Simulation summary

triclinic RbH2I3O9 (P1), chlorine atom occupying an oxygen lattice site, at (0.0, 0.58, 0.06), Wyckoff 1a; r2SCAN with HSE06 band edges; ZPL for capture of a valence-band hole (initial charge state 0): 2.55 eV; reorganisation energy λ for hole capture by a centre of charge 0: 1.42 eV; mean phonon energy ħω for hole capture at q = 0: 43 meV; lower limit of the Huang-Rhys parameter for hole capture at q = 0: 32.9; classical hole capture barrier (q = 0): 0.22 eV; luminescence peak if a centre of charge 0 captures a hole radiatively: 1.13 eV
2H-carborundum, silicon monovacancy; r2SCAN with HSE06 band edges; zero-phonon line for electron capture in charge state +2: 1.84 eV; lattice relaxation energy for electron capture by the +2 charge state: 0.31 eV; ⟨ħω⟩ (e⁻ capture, initial q = +2): 90 meV; luminescence peak if a centre of charge +2 captures an electron radiatively: 1.53 eV